First-principles data

crystal	symmetry	method	remark	result
ordered Cd0.5Zn0.5Te	P-4m2	r2SCAN+SOC	-	undoped conductivity over relaxation time (600 K) 3.6e-05 ×10¹⁸ per Ω m s; undoped conductivity over relaxation time (900 K) 0.0029 ×10¹⁸ per Ω m s
AgTaS3	Cmcm	HSE06+SOC	-	undoped conductivity over relaxation time (c, 300 K) 0.00072 ×10¹⁸ per Ω m s; undoped conductivity over relaxation time (c, 600 K) 0.10 ×10¹⁸ per Ω m s; undoped conductivity over relaxation time (c, 900 K) 0.67 ×10¹⁸ per Ω m s
Cu2GeS3	Imm2	r2SCAN+SOC	The undoped crystal's own electrons and holes change the coefficient by 10 μV/K or more up to 10²⁰ per cm³ at 300 K, up to 10²⁰ at 600 K and up to 10²¹ at 900 K, and the second set's often at heavier doping and lower temperature too. Those values, of which some even have their sign reversed, hang on the overlap, and on giving electrons and holes the same relaxation time. r2SCAN can close a real gap. HSE06 gives these bands a gap of 0.65 eV	undoped conductivity over relaxation time (a, 300 K) 7.0 ×10¹⁸ per Ω m s; undoped conductivity over relaxation time (a, 600 K) 17 ×10¹⁸ per Ω m s; undoped conductivity over relaxation time (a, 900 K) 29 ×10¹⁸ per Ω m s; undoped conductivity over relaxation time (b, 300 K) 1.6 ×10¹⁸ per Ω m s; undoped conductivity over relaxation time (b, 600 K) 3.2 ×10¹⁸ per Ω m s; undoped conductivity over relaxation time (b, 900 K) 4.7 ×10¹⁸ per Ω m s
Ca2MgBi2	Cmc21	HSE06+SOC	-	undoped conductivity over relaxation time (a, 300 K) 0.020 ×10¹⁸ per Ω m s; undoped conductivity over relaxation time (a, 600 K) 0.43 ×10¹⁸ per Ω m s; undoped conductivity over relaxation time (a, 900 K) 1.6 ×10¹⁸ per Ω m s; undoped conductivity over relaxation time (b, 600 K) 0.22 ×10¹⁸ per Ω m s; undoped conductivity over relaxation time (b, 900 K) 0.71 ×10¹⁸ per Ω m s
monoclinic CoSb2	-	r2SCAN+SOC	The undoped crystal's own electrons and holes change the coefficient by 10 μV/K or more up to 10²⁰ per cm³ at 300 K, up to 10²⁰ at 600 K and up to 10²¹ at 900 K, and the second set's often at heavier doping and lower temperature too. Those values, of which some even have their sign reversed, hang on the overlap, and on giving electrons and holes the same relaxation time. HSE06 gives these bands no gap	undoped conductivity over relaxation time (third, 300 K) 11 ×10¹⁸ per Ω m s; undoped conductivity over relaxation time (third, 600 K) 18 ×10¹⁸ per Ω m s; undoped conductivity over relaxation time (third, 900 K) 25 ×10¹⁸ per Ω m s
BaAg2SiTe2Se2	C2	r2SCAN+SOC	The undoped crystal's own electrons and holes change the coefficient by 10 μV/K or more up to 10¹⁸ per cm³ at 600 K and up to 10¹⁹ at 900 K, and the second set's often at heavier doping and lower temperature too. Those values hang on the gap, and on giving electrons and holes the same relaxation time. r2SCAN usually makes a gap too narrow. HSE06 gives these bands a gap of 0.93 eV	undoped conductivity over relaxation time (300 K) 3.5e-05 ×10¹⁸ per Ω m s; undoped conductivity over relaxation time (600 K) 0.016 ×10¹⁸ per Ω m s; undoped conductivity over relaxation time (900 K) 0.16 ×10¹⁸ per Ω m s
Ag2CdSnTe4	I-42m	r2SCAN+SOC	The undoped crystal's own electrons and holes change the coefficient by 10 μV/K or more up to 10¹⁹ per cm³ at 300 K, up to 10¹⁹ at 600 K and up to 10²⁰ at 900 K, and the second set's often at heavier doping and lower temperature too. Those values, of which some even have their sign reversed, hang on the gap, and on giving electrons and holes the same relaxation time. r2SCAN usually makes a gap too narrow. HSE06 gives these bands a gap of 0.38 eV	undoped conductivity over relaxation time (300 K) 0.29 ×10¹⁸ per Ω m s; undoped conductivity over relaxation time (600 K) 1.0 ×10¹⁸ per Ω m s; undoped conductivity over relaxation time (900 K) 2.5 ×10¹⁸ per Ω m s
HgZnS2	Cm	r2SCAN+SOC	The undoped crystal's own electrons and holes change the coefficient by 10 μV/K or more up to 10¹⁸ per cm³ at 900 K, and the second set's often at heavier doping and lower temperature too. Those values hang on the gap, and on giving electrons and holes the same relaxation time. r2SCAN usually makes a gap too narrow. HSE06 gives these bands a gap of 1.52 eV	undoped conductivity over relaxation time (600 K) 0.00069 ×10¹⁸ per Ω m s; undoped conductivity over relaxation time (900 K) 0.024 ×10¹⁸ per Ω m s
Ge2AsS2	C2/m	r2SCAN+SOC	The undoped crystal's own electrons and holes change the coefficient by 10 μV/K or more up to 10²¹ per cm³ at 300 K, up to 10²¹ at 600 K and up to 10²¹ at 900 K, and the second set's often at heavier doping and lower temperature too. Those values hang on the overlap, and on giving electrons and holes the same relaxation time. r2SCAN can close a real gap. HSE06 gives these bands no gap	undoped conductivity over relaxation time (third, 300 K) 4.1 ×10¹⁸ per Ω m s; undoped conductivity over relaxation time (third, 600 K) 4.1 ×10¹⁸ per Ω m s; undoped conductivity over relaxation time (third, 900 K) 4.1 ×10¹⁸ per Ω m s
SnAg2BaSeS3	P1	r2SCAN+SOC	The undoped crystal's own electrons and holes change the coefficient by 10 μV/K or more up to 10¹⁸ per cm³ at 900 K, and the second set's often at heavier doping and lower temperature too. Those values hang on the gap, and on giving electrons and holes the same relaxation time. r2SCAN usually makes a gap too narrow. HSE06 gives these bands a gap of 1.21 eV	undoped conductivity over relaxation time (best conducting, 600 K) 0.0049 ×10¹⁸ per Ω m s; undoped conductivity over relaxation time (best conducting, 900 K) 0.077 ×10¹⁸ per Ω m s; undoped conductivity over relaxation time (second, 600 K) 0.0040 ×10¹⁸ per Ω m s; undoped conductivity over relaxation time (second, 900 K) 0.062 ×10¹⁸ per Ω m s; undoped conductivity over relaxation time (third, 600 K) 0.0023 ×10¹⁸ per Ω m s; undoped conductivity over relaxation time (third, 900 K) 0.036 ×10¹⁸ per Ω m s
PbFCl-type NdSeF	-	HSE06	-	undoped conductivity over relaxation time (900 K) 0.00016 ×10¹⁸ per Ω m s
low-temperature covellite (CuS)	-	HSE06+SOC	-	undoped conductivity over relaxation time (c, 300 K) 34 ×10¹⁸ per Ω m s; undoped conductivity over relaxation time (c, 600 K) 34 ×10¹⁸ per Ω m s; undoped conductivity over relaxation time (c, 900 K) 34 ×10¹⁸ per Ω m s
ordered In0.5Al0.5Se	I4/mcm	HSE06+SOC	-	undoped conductivity over relaxation time (a, 300 K) 16 ×10¹⁸ per Ω m s; undoped conductivity over relaxation time (a, 600 K) 17 ×10¹⁸ per Ω m s; undoped conductivity over relaxation time (a, 900 K) 18 ×10¹⁸ per Ω m s; undoped conductivity over relaxation time (c, 300 K) 72 ×10¹⁸ per Ω m s; undoped conductivity over relaxation time (c, 600 K) 76 ×10¹⁸ per Ω m s; undoped conductivity over relaxation time (c, 900 K) 85 ×10¹⁸ per Ω m s
Cu3AsSe3S	Cm	r2SCAN+SOC	The undoped crystal's own electrons and holes change the coefficient by 10 μV/K or more up to 10²¹ per cm³ at 300 K, up to 10²¹ at 600 K and up to 10²¹ at 900 K, and the second set's often at heavier doping and lower temperature too. Those values hang on the overlap, and on giving electrons and holes the same relaxation time. r2SCAN can close a real gap. HSE06 gives these bands no gap	undoped conductivity over relaxation time (best conducting, 300 K) 54 ×10¹⁸ per Ω m s; undoped conductivity over relaxation time (best conducting, 600 K) 58 ×10¹⁸ per Ω m s; undoped conductivity over relaxation time (best conducting, 900 K) 65 ×10¹⁸ per Ω m s; undoped conductivity over relaxation time (second, 300 K) 49 ×10¹⁸ per Ω m s; undoped conductivity over relaxation time (second, 600 K) 54 ×10¹⁸ per Ω m s; undoped conductivity over relaxation time (second, 900 K) 61 ×10¹⁸ per Ω m s
Cs2PbCl6	Fm-3m	r2SCAN+SOC	-	undoped conductivity over relaxation time (900 K) 0.00055 ×10¹⁸ per Ω m s
ReTe2	P-1	r2SCAN+SOC	The undoped crystal's own electrons and holes change the coefficient by 10 μV/K or more up to 10¹⁹ per cm³ at 600 K and up to 10²⁰ at 900 K, and the second set's often at heavier doping and lower temperature too. Those values hang on the gap, and on giving electrons and holes the same relaxation time. r2SCAN usually makes a gap too narrow. HSE06 gives these bands a gap of 0.81 eV	undoped conductivity over relaxation time (third, 300 K) 0.00017 ×10¹⁸ per Ω m s; undoped conductivity over relaxation time (third, 600 K) 0.063 ×10¹⁸ per Ω m s; undoped conductivity over relaxation time (third, 900 K) 0.54 ×10¹⁸ per Ω m s
Ca4BiNTe	Cmcm	HSE06+SOC	-	undoped conductivity over relaxation time (600 K) 0.00051 ×10¹⁸ per Ω m s; undoped conductivity over relaxation time (900 K) 0.016 ×10¹⁸ per Ω m s
In2Bi2Se5	P-3m1	HSE06+SOC	-	undoped conductivity over relaxation time (a, 300 K) 76 ×10¹⁸ per Ω m s; undoped conductivity over relaxation time (a, 600 K) 79 ×10¹⁸ per Ω m s; undoped conductivity over relaxation time (a, 900 K) 84 ×10¹⁸ per Ω m s; undoped conductivity over relaxation time (c, 300 K) 23 ×10¹⁸ per Ω m s; undoped conductivity over relaxation time (c, 600 K) 29 ×10¹⁸ per Ω m s; undoped conductivity over relaxation time (c, 900 K) 35 ×10¹⁸ per Ω m s
TlBSe3	Cc	HSE06+SOC	-	undoped conductivity over relaxation time (best conducting, 900 K) 0.00052 ×10¹⁸ per Ω m s; undoped conductivity over relaxation time (second, 900 K) 0.00041 ×10¹⁸ per Ω m s; undoped conductivity over relaxation time (third, 900 K) 0.00031 ×10¹⁸ per Ω m s
HgTe	P3221	HSE06+SOC	-	undoped conductivity over relaxation time (600 K) 0.0011 ×10¹⁸ per Ω m s; undoped conductivity over relaxation time (900 K) 0.040 ×10¹⁸ per Ω m s
wurtzite InP	P63mc	r2SCAN+SOC	-	undoped conductivity over relaxation time (600 K) 5.6e-05 ×10¹⁸ per Ω m s; undoped conductivity over relaxation time (900 K) 0.0043 ×10¹⁸ per Ω m s
WRh2O6	P42/mnm	r2SCAN+SOC	The undoped crystal's own electrons and holes change the coefficient by 10 μV/K or more up to 10²⁰ per cm³ at 300 K, up to 10²¹ at 600 K and up to 10²¹ at 900 K, and the second set's often at heavier doping and lower temperature too. Those values, of which some even have their sign reversed, hang on the gap, and on giving electrons and holes the same relaxation time. r2SCAN usually makes a gap too narrow. HSE06 gives these bands a gap of 1.21 eV	undoped conductivity over relaxation time (a, 300 K) 1.4 ×10¹⁸ per Ω m s; undoped conductivity over relaxation time (a, 600 K) 4.7 ×10¹⁸ per Ω m s; undoped conductivity over relaxation time (a, 900 K) 9.5 ×10¹⁸ per Ω m s; undoped conductivity over relaxation time (c, 300 K) 1.4 ×10¹⁸ per Ω m s; undoped conductivity over relaxation time (c, 600 K) 5.0 ×10¹⁸ per Ω m s; undoped conductivity over relaxation time (c, 900 K) 9.1 ×10¹⁸ per Ω m s
Bi4Ba8OF2	I4/mmm	HSE06+SOC	-	undoped conductivity over relaxation time (a, 300 K) 0.0016 ×10¹⁸ per Ω m s; undoped conductivity over relaxation time (a, 600 K) 0.14 ×10¹⁸ per Ω m s; undoped conductivity over relaxation time (a, 900 K) 0.79 ×10¹⁸ per Ω m s
ordered AuSe0.5S0.5	Cm	r2SCAN+SOC	The undoped crystal's own electrons and holes change the coefficient by 10 μV/K or more up to 10¹⁸ per cm³ at 300 K, up to 10¹⁹ at 600 K and up to 10²⁰ at 900 K, and the second set's often at heavier doping and lower temperature too. Those values, of which some even have their sign reversed, hang on the gap, and on giving electrons and holes the same relaxation time. r2SCAN usually makes a gap too narrow. HSE06 gives these bands a gap of 0.55 eV	undoped conductivity over relaxation time (best conducting, 300 K) 0.052 ×10¹⁸ per Ω m s; undoped conductivity over relaxation time (best conducting, 600 K) 1.4 ×10¹⁸ per Ω m s; undoped conductivity over relaxation time (best conducting, 900 K) 5.1 ×10¹⁸ per Ω m s; undoped conductivity over relaxation time (second, 300 K) 0.042 ×10¹⁸ per Ω m s; undoped conductivity over relaxation time (second, 600 K) 1.2 ×10¹⁸ per Ω m s; undoped conductivity over relaxation time (second, 900 K) 4.5 ×10¹⁸ per Ω m s
Ga2CuAgSe4	I-4	r2SCAN+SOC	The undoped crystal's own electrons and holes change the coefficient by 10 μV/K or more up to 10¹⁸ per cm³ at 600 K and up to 10¹⁹ at 900 K, and the second set's often at heavier doping and lower temperature too. Those values, of which some even have their sign reversed, hang on the gap, and on giving electrons and holes the same relaxation time. r2SCAN usually makes a gap too narrow. HSE06 gives these bands a gap of 1.28 eV	undoped conductivity over relaxation time (300 K) 2.7e-05 ×10¹⁸ per Ω m s; undoped conductivity over relaxation time (600 K) 0.018 ×10¹⁸ per Ω m s; undoped conductivity over relaxation time (900 K) 0.22 ×10¹⁸ per Ω m s
ErTlS2	R-3m	r2SCAN+SOC	-	undoped conductivity over relaxation time (900 K) 0.00065 ×10¹⁸ per Ω m s
Bi2BaO6	Fddd	r2SCAN+SOC	-	undoped conductivity over relaxation time (a, 900 K) 0.00035 ×10¹⁸ per Ω m s; undoped conductivity over relaxation time (b, 900 K) 0.00035 ×10¹⁸ per Ω m s; undoped conductivity over relaxation time (c, 900 K) 0.00040 ×10¹⁸ per Ω m s
Sr3Si2As4	C2/c	HSE06+SOC	-	undoped conductivity over relaxation time (best conducting, 900 K) 0.0012 ×10¹⁸ per Ω m s; undoped conductivity over relaxation time (second, 900 K) 0.0010 ×10¹⁸ per Ω m s; undoped conductivity over relaxation time (third, 900 K) 0.00053 ×10¹⁸ per Ω m s
BiAsSe3	P21/m	r2SCAN+SOC	The undoped crystal's own electrons and holes change the coefficient by 10 μV/K or more up to 10¹⁸ per cm³ at 300 K, up to 10¹⁹ at 600 K and up to 10²⁰ at 900 K, and the second set's often at heavier doping and lower temperature too. Those values hang on the gap, and on giving electrons and holes the same relaxation time. r2SCAN usually makes a gap too narrow. HSE06 gives these bands a gap of 0.30 eV	undoped conductivity over relaxation time (third, 300 K) 0.030 ×10¹⁸ per Ω m s; undoped conductivity over relaxation time (third, 600 K) 0.54 ×10¹⁸ per Ω m s; undoped conductivity over relaxation time (third, 900 K) 1.9 ×10¹⁸ per Ω m s
MgSiAsP	Cc	HSE06+SOC	-	undoped conductivity over relaxation time (best conducting, 900 K) 4.5e-05 ×10¹⁸ per Ω m s; undoped conductivity over relaxation time (second, 900 K) 4.4e-05 ×10¹⁸ per Ω m s; undoped conductivity over relaxation time (third, 900 K) 4.3e-05 ×10¹⁸ per Ω m s
Ag2HgGeSe3S	Cm	r2SCAN+SOC	The undoped crystal's own electrons and holes change the coefficient by 10 μV/K or more up to 10¹⁹ per cm³ at 600 K and up to 10²⁰ at 900 K, and the second set's often at heavier doping and lower temperature too. Those values, of which some even have their sign reversed, hang on the gap, and on giving electrons and holes the same relaxation time. r2SCAN usually makes a gap too narrow. HSE06 gives these bands a gap of 0.82 eV	undoped conductivity over relaxation time (300 K) 0.0029 ×10¹⁸ per Ω m s; undoped conductivity over relaxation time (600 K) 0.19 ×10¹⁸ per Ω m s; undoped conductivity over relaxation time (900 K) 0.93 ×10¹⁸ per Ω m s
HfCuTlSe3	Cmcm	r2SCAN+SOC	The undoped crystal's own electrons and holes change the coefficient by 10 μV/K or more up to 10¹⁸ per cm³ at 600 K and up to 10¹⁹ at 900 K, and the second set's often at heavier doping and lower temperature too. Those values hang on the gap, and on giving electrons and holes the same relaxation time. r2SCAN usually makes a gap too narrow. HSE06 gives these bands a gap of 1.19 eV	undoped conductivity over relaxation time (a, 600 K) 0.035 ×10¹⁸ per Ω m s; undoped conductivity over relaxation time (a, 900 K) 0.55 ×10¹⁸ per Ω m s; undoped conductivity over relaxation time (b, 600 K) 0.00079 ×10¹⁸ per Ω m s; undoped conductivity over relaxation time (b, 900 K) 0.015 ×10¹⁸ per Ω m s; undoped conductivity over relaxation time (c, 600 K) 0.0074 ×10¹⁸ per Ω m s; undoped conductivity over relaxation time (c, 900 K) 0.12 ×10¹⁸ per Ω m s